Calculated properties

PBEsol, with HSE06's band energies predicts that Cd2SiS4 (space group I-42m) has an n-type weighted mobility μn(md*/m0)^(3/2) of 21 cm²/Vs, a p-type weighted mobility μp(md*/m0)^(3/2) of 39 cm²/Vs, a basal-plane hole mobility (tetragonal, trigonal or hexagonal crystal) of 21 cm²/Vs, an electron mobility along the c axis of a tetragonal, trigonal or hexagonal crystal of 150 cm²/Vs and an ambipolar electron-hole mobility of 42 cm²/Vs.